Simulation summary

r²SCAN predicts that Ni6SnSi (space group P4/mmm) has an elastic constant C11 of 298 GPa, an elastic constant C12 of 160 GPa, an elastic constant C13 of 166 GPa, an elastic constant C33 of 294 GPa, an elastic constant C44 of 119 GPa and an elastic constant C66 of 121 GPa.